Computed values

[DFT-r2SCAN] Ge6 Mo1 V2 [C222], (001) surface plane, 6.6-Å-thick slab: magnetic moment = 0.47 μ_B/atom
[DFT-r2SCAN] Ti3Ni4Ge2Si2 [Immm]: absorption cross section per unit volume of a small sphere in water from 400 to 700 nm = 13 μm²/μm³, absorption cross section per unit volume of a small sphere in water from 700 to 1350 nm = 4.2 μm²/μm³
[r2SCAN+U shifted to the HSE06 gap] alluaudite NaMnFe2(PO4)3: theoretical absorption onset energy minus bandgap = 0.15 eV, lowest photon energy with direct absorption coefficient α_dir ≥ 10 μm⁻¹ = 2.88 eV, α_direct at λ = 589 nm = 0.00 per μm, ideal solar cell efficiency η (thickness L = 0.5 μm, direct absorption) = 6.5 %
[DFT-r2SCAN] Co1 Mg1 Y2 [P4/mmm]: spontaneous magnetization = 0.13 T, spin polarisation at the Fermi level = 73 %
[r2SCAN+rVV10] a-Ge36Se16Si27Te21 (remark: a learned potential made the glass): mass density = 4.536 g/cc, elastic modulus = 46.870 GPa, mean coordination number (MCN) = 3.247, average bond length d_avg = 2.477 Å, energy of formation from the elements = 0.018 eV/atom
[r2SCAN+rVV10] As1 Bi1 Cu1 Sr1 [P4/nmm]: interband contribution to ε_2 at 0.5 eV = 46, interband contribution to ε_2 at 0.75 eV = 17, interband contribution to ε_2 at 1 eV = 7.3, interband contribution to ε_2 at 1.25 eV = 2.6, interband contribution to ε_2 at 1.5 eV = 1.4, interband contribution to ε_2 at 2 eV = 2.0
[r2SCAN+rVV10] Ba1 Mg2 Se3 [Immm]: lowest Γ-point optical vibrational wavenumber = 46 cm⁻¹, highest zone-centre vibrational frequency including the LO shift = 339 cm⁻¹
[DFT-r2SCAN] Bi1 Hf1 Ti4 [C2/m]: elastic modulus c46 = -0.1 GPa
[a Pourbaix diagram] Cu1 Sr1 [P63/mmc], pH: 7: thermodynamic driving force for aqueous decomposition at pH 7 and a potential of 1.23 V = 4.45 eV/atom, atomic fraction lost to dissolution or gas evolution at pH 7 and 1.23 V (excluding O and H) = 50 %, V(O-containing solid products)/V(parent) at pH 7, E = 1.23 V = 0.4
[DFT-r2SCAN] Fe0.5Zr0.5Pt3 [Pm-3m], random solid solution: mean Fe–Pt NN distance = 2.78 Å, mean Zr–Pt NN distance = 2.82 Å
[DFT-r2SCAN] In3Al2B3P8 [P222], -1% biaxial strain in the (010) plane: theoretical smallest valence-to-conduction band gap at the same k-point = 0.677 eV
[DFT-r2SCAN] As1 B2 Hf2 Ru5 [P4/mbm]: ΔE_f = -0.71 eV/atom
[r2SCAN+rVV10] Br1 I4 K4 Rb1 [I4/m]: theoretical energy band gap = 4.53 eV
[DFT-r2SCAN] Hf2Ir6B [Fm-3m]: ΔE_f = -0.92 eV/atom
[MS2] Br1 Fe1 K1 O6 [P312], at p = 5 GPa: largest local spin magnetic moment μ_spin = 1.581 Bohr magnetons
[DFT-HSE06] O13 Sb6 [P21/m]: theoretical energy band gap = 2.85 eV
[DFT-r2SCAN] Ba2MgRe2N6 [R-3m]: effective mass of electrons = 0.98 m_e
[r2SCAN+rVV10] Au1 Ca2 P1 [R3m]: m_e* (∥ ab) = 0.36 m_e, electron m* (∥ c) = 1.5 m_e
[DFT-PBEsol] Al1 In2 P1 Sb2 [Cm] (remark: doubtful: the gap is so narrow that the bands may be inverted): directionally averaged hole effective mass (harmonic mean) = 0.063 m_e
[DFT-HSE06] a-Ti0.3333O0.6667, Pb dopant on a Ti site, site-to-site average (remark: this method failed its lab check; a learned potential made the glass): ε(-2/0) − E_v = 2.20 eV, E_c − ε(-2/0) = 2.04 eV
[WC] Co1 Ru5 Ta2 [I4/mmm], at p = 3 GPa: near-Fermi-level density of states (DOS, window half-width ≈ 0.2 eV) = 1.095 states/eV per atom
[DFT-r2SCAN] Au1 Cu1 La2 Pt1 [P21/m]: interband contribution to ε_2 at 0.5 eV = 74, interband contribution to ε_2 at 0.75 eV = 55, interband contribution to ε_2 at 1 eV = 40, interband contribution to ε_2 at 1.25 eV = 26, interband contribution to ε_2 at 1.5 eV = 18, interband contribution to ε_2 at 2 eV = 13
[DFT-HSE06] Al2 Co1 O8 Te1 [Cmmm], (010) surface plane, 9.5-Å-thick slab: conduction band minimum below the vacuum level = 7.48 eV
[DFT-HSE06] Mo1 Ta5 [C2/m]: K_0 = 213 GPa
[DFT-HSE06] K3 Na1 O6 Pb2 [C2/m]: theoretical energy band gap = 2.65 eV
[PBE0] monoclinic Ga2O3, F dopant on an O site complexed with the Ga vacancy: ε(0/+1) − E_v = 1.39 eV, ε(-1/0) − E_v = 1.58 eV, ε(-2/-1) − E_v = 2.49 eV
[DFT-r2SCAN] Ge3 Rh1 Y3 [C2/m]: average imaginary part of the interband relative permittivity (800–2500 nm) = 28
[HSE06 + SOC] F6 Pd1 Sr2 [Cmce], p-type carriers (remark: The holes are so heavy that they may hop rather than move in bands, which the calculation assumes): thermopower at 900 K for a doping level of 1e+18 cm⁻³ = 818 μV K⁻¹, thermopower at 900 K for a doping level of 1e+19 cm⁻³ = 620 μV K⁻¹, thermopower at 900 K for a doping level of 1e+20 cm⁻³ = 421 μV K⁻¹, thermopower at 900 K for a doping level of 1e+21 cm⁻³ = 217 μV K⁻¹
[r2SCAN+rVV10] C4H12ORe [C2/c]: elastic modulus c44 = 9.9 GPa, elastic modulus c55 = 7.0 GPa, elastic modulus c66 = 8.9 GPa, elastic modulus c15 = 0.3 GPa, elastic modulus c25 = -0.1 GPa, elastic modulus c35 = -0.1 GPa
[r2SCAN+rVV10] 1L InSe contacted by Ta(111) (remark: the sheet didn't stay whole): unrelaxed work of adhesion = 5.498 J/m^2, interlayer distance = 1.099 Å, contact work function = 3.850 eV, vacuum-level shift ΔE_vac upon sheet adsorption = 1.521 eV
[DFT-r2SCAN] Au1 Sn2 Sr1 Zn1 [I-4m2]: ΔE_f = -0.46 eV/atom
[DFT-PBEsol] Cu3 Ga4 La1 [P4/mmm], neutral Ga vacancy, 32-atom host supercell, chemical potentials taken from the elemental phases: ΔE_f = 1.75 eV